Computed values

1. Zn2Si (#225): HISS unit cell volume 202.7 Å³, number of atoms in the cell 12
2. V2TiHfGe2 (#107): SCAN+rVV10 unit cell volume 185.1 Å³, number of atoms in the cell 12
3. Co2Sc3Hf (#42): PBEsol unit cell volume 425.0 Å³, number of atoms in the cell 24
4. SnGe2Cl4 (#164): HSEsol unit cell volume 213.5 Å³, number of atoms in the cell 7, volume per atom 30.50 Å³
5. CaGeS2 (#227): vdW-DF3-opt2 unit cell volume (Z = 16) 1378 Å³
6. In3PAs2 (#44): PBEsol unit cell volume 327.3 Å³, number of formula units Z 2, volume per atom 27.27 Å³
7. La2ScAlO6 (Pm): PET-OMat-S (machine-learned potential) unit cell volume 155.2 Å³, number of formula units Z 1
8. ZnPdLaGe2 (#119): HSE06 unit cell volume (10 atoms) 193.3 Å³, volume per atom 19.33 Å³